DFT results

Formula & Symmetry & Method & Absorption of a small sphere in water (400 to 700 nm) [μm²/μm³] & Absorption of a small sphere in water (700 to 1350 nm) [μm²/μm³] \\
\hline
Ni8As2P & C2/m & r2SCAN & 18 & 4.8 \\
Y2AgC & R-3m & r2SCAN & 18 & 6.0 \\
Nb4Rh & Fmmm & r2SCAN & 13 & 2.8 \\
Ba3Fe2O7 & I4/mmm & r²SCAN+U & 15 & 14 \\
HfCuZn2 & F-43m & r2SCAN & 16 & 7.0 \\
Sr4IrZn3 & Pmm2 & r2SCAN & 30 & 7.8 \\
Ga2Al5 & R-3m & r2SCAN & 0.76 & 0.20 \\
Sc4PbC2S & P-6m2 & r2SCAN & 16 & 6.1 \\